Computed values

formula; space group; case; theory; remark; result
K₂Hg₃Ge₂Se₈; Aea2; -; r²SCAN; -; enthalpy of formation -0.61 eV/atom
Pd₁₅Cu₄In; P4/mmm; -; r²SCAN; -; "occupation n_4d per Pd atom 9.3; occupied Pd 4d band center relative to the Fermi level -2.64 eV; occupation n_3d per Cu atom 9.8; occupied Cu 3d band center relative to the Fermi level -2.06 eV; occupation n_5s per In atom 1.1; occupied In 5s band center relative to the Fermi level -6.37 eV"
Pd₆CuAl₅; Immm; -; r²SCAN; -; "ε″ (interband, 3 eV) 4.2; ε″ (interband, 5 eV) 5.2"
Ge7Si; Pm; neutral Si-on-Ge antisite (site 6 of 7), 32-atom cell, Si-rich; PBEsol; -; E_f 0.05 eV
AgPH₂Se₄; P1; -; HSE06; -; "calculated minimum direct band gap 2.65 eV; calculated band gap with SOC 2.45 eV"
Ca₃CeNp₂N₆; C2/m; -; r²SCAN; -; enthalpy of formation -1.52 eV/atom
Ni3In; P63/mmc; dilute Cu solute; r²SCAN; "it replaces Ni; with a chemical potential of 0.0 eV for the replaced atom"; dissolution energy from the elemental solute 0.02 eV
gallium mononitride; -; (Fᵢ + Sc_Ga) complex; HSE06; "Sc_Ga–F_i(+1) can rearrange into a lower defect; Sc_Ga–F_i can rearrange into a lower defect; the host may rearrange around Sc_Ga–F_i(+1)"; "metastable donor level (+/0) above Ev 0.67 eV; metastable donor level (+/0) below Ec 2.53 eV"
NaIO₂F₂; Cmcm; electron carriers; HSE06 with spin–orbit coupling; -; "peak τ-scaled power factor σS²/τ at 300 K 17 ×10¹⁰ W/(m K² s); peak τ-scaled power factor σS²/τ at 600 K 30 ×10¹⁰ W/(m K² s); peak τ-scaled power factor σS²/τ at 900 K 37 ×10¹⁰ W/(m K² s)"
SrPt₂InGe; P4/nmm; (1 0 3)-oriented surface; r²SCAN; -; work function φ 3.73 eV
TaN(11-20) [P-6m2] on top of orthorhombic TlAgTe(001); -; -; r²SCAN+rVV10; this method failed a lab check: work of separation; work of interfacial separation 1.85 J m-2
NaCo₂(SO₃)₂(OH)·H₂O; P-1; -; r²SCAN+U+rVV10; -; D_calc 3.20 g cm⁻³
K₂InLiTeSe; I2₁2₁2₁; -; r²SCAN; -; "D_calc 3.518 g cm⁻³; ⟨dNN⟩ 3.033 Å; lattice parameter a 6.590 Å; cell parameter along the b axis 6.652 Å; cell length c 17.51 Å; mean bond length between the In site and its 4 nearest neighbours 3.091 Å"
GdCd2; P6/mmm; -; r²SCAN; -; "EFG tensor eigenvalue Vzz for Gd -6.25 ×10²¹ V/m²; quadrupole asymmetry parameter for gadolinium 0.00; abs(CQ) for Gd 192 MHz; highest NQR transition frequency for Gd 95.9 MHz; EFG tensor eigenvalue Vzz for Cd 13.0 ×10²¹ V/m²; quadrupole asymmetry parameter for cadmium 0.00"
La₃YNi₄; Cm; -; PBEsol; -; volume per atom 21.0 Å³ per atom
YPuO2Te; I4mm; -; r²SCAN; -; magnetization 0.59 T